r²SCAN gives C₂NbU (No. 166) (without spin polarization) a crystallographic density Dx of 11.44 g/cm3, an E_coh of 7.30 eV per atom and a DOS at the Fermi level of 0.857 per eV per atom. r2SCAN+rVV10 gives N₂O₇Ru (No. 14) a crystallographic density Dx of 3.39 g/cm3, an E_compound − E_competing phases of -2 meV per atom and an E_coh of 4.14 eV per atom. r²SCAN predicts that Co₃Sn₄ (No. 12) has a crystallographic density Dx of 8.62 g/cm3. r2SCAN+rVV10 gives amorphous Si₀.₆₄Ge₀.₃₁P₀.₀₅O₂.₀₂ (remark: a learned potential made the glass; the cells have voids) a mass density ρm of 2.71 g/cm3. r²SCAN gives Al₂Ru (No. 123) a crystallographic density Dx of 5.152 g/cm3, an average nearest-neighbor distance ⟨dNN⟩ of 2.533 Å, a length of lattice vector a of 4.193 Å, a unit-cell edge length c of 2.841 Å and a mean distance between the ruthenium site and the 10 closest atoms of 2.594 Å. When Al2Ru (Fddd) is measured, the density is 6.206 g/cm³ (X-ray). r²SCAN gives CuAl2-type iron digermanide a crystallographic density Dx of 7.77 g/cm3, an E_compound − E_competing phases of 127 meV per atom, an E_coh of 4.04 eV per atom and a DOS at the Fermi level of 0.15 per eV per atom. In experiments on it, the density is 7.7 g/cm³ (tetragonal). r²SCAN predicts that N₃Sc₄Si (No. 194) has a crystallographic density Dx of 3.94 g/cm3, an E_compound − E_competing phases of 70 meV per atom, an E_coh of 6.17 eV per atom and a DOS at the Fermi level of 0.15 per eV per atom. r²SCAN gives C₄Hf₂Sc₃Ti (No. 12) a crystallographic density Dx of 6.56 g/cm3, an E_compound − E_competing phases of 6 meV per atom, an E_coh of 6.81 eV per atom and a DOS at the Fermi level of 0.31 per eV per atom. r2SCAN+rVV10 predicts that AuCrGeTe₅ (No. 6) has a crystallographic density Dx of 7.18 g/cm3, an E_coh of 3.20 eV per atom and a DOS at the Fermi level of 0.143 per eV per atom. r²SCAN gives spinel Sn3N4 (Fd-3m) a crystallographic density Dx of 7.42 g/cm3, an E_compound − E_competing phases of 89 meV per atom and an E_coh of 4.05 eV per atom. Measurements on Sn3N4 (Fd-3m) find a density of 7.42 g/cm³ (γ, spinel). r²SCAN gives K8Zn11GeS16 (C2) a crystallographic density Dx of 3.21 g/cm3, an E_compound − E_competing phases of 40 meV per atom and an E_coh of 3.15 eV per atom. r²SCAN gives Ge₃Pt₄SiTi₄ (No. 215) a crystallographic density Dx of 9.698 g/cm3, an average nearest-neighbor distance ⟨dNN⟩ of 2.555 Å, a length of lattice vector a of 5.930 Å, a mean bond length at the Ge site for 4-fold coordination of 2.581 Å and a mean bond length at the Si site for 4-fold coordination of 2.529 Å. r²SCAN gives amorphous Zr₀.₆₄Pt₀.₂₃W₀.₀₈Cu₀.₀₅ (remark: a learned potential made the glass) a dens. of 9.909 g/cm3, an average CN of 12.28, a bond length (mean) of 3.071 Å and a formation energy of -0.425 eV per atom. r2SCAN+rVV10 predicts that 1T-chromium disulfide has a crystallographic density Dx of 3.73 g/cm3, an E_coh of 4.06 eV per atom and a DOS at the Fermi level of 0.521 per eV per atom. r²SCAN predicts that Ti6In2C (Fm-3m) has a crystallographic density Dx of 5.87 g/cm3. r²SCAN gives AsMgPSn (No. 24) a crystallographic density Dx of 3.94 g/cm3, an E_compound − E_competing phases of 3 meV per atom and an E_coh of 3.21 eV per atom. r²SCAN predicts that Si8C2Sn5Ge (I-42m) has a crystallographic density Dx of 4.405 g/cm3, an average nearest-neighbor distance ⟨dNN⟩ of 2.293 Å, a length of lattice vector a of 5.527 Å, a unit-cell edge length c of 22.58 Å, a mean bond length at the Ge site for 4-fold coordination of 2.372 Å and a mean bond length at the Sn site for 4-fold coordination of 2.539 Å. r²SCAN predicts that AgNb₂ (No. 140) has a crystallographic density Dx of 8.911 g/cm3, an average nearest-neighbor distance ⟨dNN⟩ of 2.615 Å, a length of lattice vector a of 6.483 Å, a unit-cell edge length c of 5.209 Å and a mean distance between the silver site and the 10 closest atoms of 2.771 Å. r2SCAN+rVV10 predicts that O₇Si₂W (No. 205) has a crystallographic density Dx of 4.15 g/cm3, an E_compound − E_competing phases of 61 meV per atom and an E_coh of 6.50 eV per atom. r²SCAN predicts that AlNb₄Sb₂ (No. 140) has a crystallographic density Dx of 7.75 g/cm3, an E_compound − E_competing phases of -15 meV per atom, an E_coh of 5.32 eV per atom and a DOS at the Fermi level of 0.29 per eV per atom. r²SCAN predicts that Ni₂SiV (No. 194) has a crystallographic density Dx of 6.88 g/cm3, an E_compound − E_competing phases of 98 meV per atom, an E_coh of 5.08 eV per atom and a DOS at the Fermi level of 0.97 per eV per atom. GGA-PBEsol gives Al₈Mn₄Nb (No. 139) a crystallographic density Dx of 4.97 g/cm3, an E_compound − E_competing phases of 62 meV per atom and a DOS at the Fermi level of 0.60 per eV per atom. r²SCAN predicts that Ba4FeCuO6 (C2/m) has a crystallographic density Dx of 6.034 g/cm3, a length of lattice vector a of 5.773 Å, a unit-cell edge length c of 5.771 Å and a ∠(a, c) of the conventional cell of 98.51 °. r²SCAN predicts that Ga₃LaZn (No. 119) has a crystallographic density Dx of 6.93 g/cm3. r2SCAN+rVV10 gives Ba₅Bi₂Te₂ (No. 146) a crystallographic density Dx of 5.88 g/cm3, an E_compound − E_competing phases of 40 meV per atom and an E_coh of 3.95 eV per atom. r2SCAN+U gives AlCo₂InO₆ (No. 14) a crystallographic density Dx of 5.61 g/cm3 and an E_compound − E_competing phases of 42 meV per atom. r²SCAN predicts that lithium monoarsenide (No. 14) has a crystallographic density Dx of 3.74 g/cm3, an E_compound − E_competing phases of -11 meV per atom and an E_coh of 2.79 eV per atom. Experiment gives it a density of 3.77 g/cm³ (monoclinic, X-ray). r²SCAN gives BaSr2Al2Ge2 (Immm) a crystallographic density Dx of 4.10 g/cm3, an E_compound − E_competing phases of 3 meV per atom, an E_coh of 3.53 eV per atom and a DOS at the Fermi level of 0.29 per eV per atom. r²SCAN gives Al₂As₃In₂Sb (No. 156) a crystallographic density Dx of 4.794 g/cm3, an average nearest-neighbor distance ⟨dNN⟩ of 2.566 Å, a length of lattice vector a of 4.244 Å, a unit-cell edge length c of 14.00 Å and a mean distance between the antimony site and the 4 closest atoms of 2.646 Å. r²SCAN gives AlCu₃Ga₄N₄V₁₂ (No. 146) a crystallographic density Dx of 7.01 g/cm3, an E_coh of 4.97 eV per atom and a DOS at the Fermi level of 0.44 per eV per atom. r²SCAN gives AgAl₂Au (No. 6) (superlattice period 1 + 1) a crystallographic density Dx of 8.748 g/cm3, an average nearest-neighbor distance ⟨dNN⟩ of 2.631 Å, a length of lattice vector a of 6.481 Å, a b lattice parameter of 3.203 Å, a unit-cell edge length c of 6.575 Å and a ∠(a, c) of the conventional cell of 93.57 °. r²SCAN predicts that S₂Sc₃Te₂ (No. 12) has a crystallographic density Dx of 4.51 g/cm3, an E_compound − E_competing phases of 50 meV per atom and a DOS at the Fermi level of 0.30 per eV per atom.